Simulation summary

Compound & Symmetry & System & Functional & Cu solution enthalpy [eV] & Dissolution energy of copper at saturation [eV] & Cu solute misfit volume ΔV [Å3] & ΔH$_{sol}$(saturation) − ΔH$_{sol}$(elemental reference) [eV] \\
\hline
δ-WN & P-6m2 & dilute Cu solute & r²SCAN & -0.96 & -0.96 & -1.4 & 0.00 \\